First-principles data

* Cd1 O4 Zn3 in Cm: DFT (r2SCAN) volume of the conventional unit cell 206.9 Å³, number of formula units Z 2, volume per atom 12.93 Å³
* Cd4 Se1 Te3 in Pmm2: bond-order (force field) volume of the conventional unit cell (8 atoms) 258.3 Å³
* SrCaSn2Te2S2 in P2/m: hybrid DFT (HSE06) volume of the conventional unit cell (8 atoms) 241.2 Å³
* Al5 As4 P1 in I-4: GFN1-xTB (tight binding) volume of the conventional unit cell 430.7 Å³, number of formula units Z 2, volume per atom 21.54 Å³
* S1 Se1 Zr1 in R3m: rev-vdW-DF2 volume of the conventional unit cell (hexagonal axes) 875.2 Å³, number of atoms in the cell 36
* O6 Sb1 Ta1 Ti1 in Cc: r2SCANh volume of the conventional unit cell 440.3 Å³, number of atoms in the cell 36
* P1 Te3 V3 in P6<sub>3</sub>/m: DFT (r2SCAN) volume of the conventional unit cell 328.3 Å³, number of atoms in the cell 14, volume per atom 23.45 Å³
* O24 P6 Ti3 W1 in R3: DFT (r2SCAN) volume of the conventional unit cell (hexagonal axes, 102 atoms) 1377 Å³
* CaMgAu2 in C2/m: DFT (PBEsol) volume of the conventional unit cell (8 atoms) 169.5 Å³
* NaLi5O3 in P4/nmm: DFT (r2SCAN) volume of the conventional unit cell 154.8 Å³, number of formula units Z 2, volume per atom 8.600 Å³
* La1 O4 Y1 in Cm: DFT (PBEsol) volume of the conventional unit cell (12 atoms) 165.7 Å³, volume per atom 13.81 Å³
* Sr2InF7 in P21/c: DFT (r2SCAN) volume of the conventional unit cell 557.2 Å³, number of atoms in the cell 40, volume per atom 13.93 Å³
* Cs2 F4 O1 Te1 in Cmcm: r2SCAN+rVV10 volume of the conventional unit cell 670.4 Å³, number of formula units Z 4, volume per atom 20.95 Å³
* Al2 Ho3 Ni6 in Im-3m: DFT (r2SCAN) volume of the conventional unit cell 686.4 Å³, number of formula units Z 4
* defect chalcopyrite HgAl<sub>2</sub>Se<sub>4</sub>: DFT (LDA) volume of the conventional unit cell 341.5 Å³, number of formula units Z 2
* Al1 Na1 S2 in I-4m2: DFT (r2SCAN) volume of the conventional unit cell 161.5 Å³, number of formula units Z 2